DFT results

1. NdFe4Al8 [I4/mmm]: r2SCAN formation energy -0.35 eV/atom
2. Sc₆Al₂O [No. 225]: r2SCAN formation energy -0.96 eV/atom